Computed values

CsHoZnTe3 (space group Cmcm) by r2SCAN+rVV10 and r2SCAN → frequency ω of the strongest infrared-active mode 105 cm^-1, highest infrared intensity among the vibrational modes 234 km/mol, sum of IR intensities 781 km/mol, maximum polar LO phonon wavenumber 198 cm^-1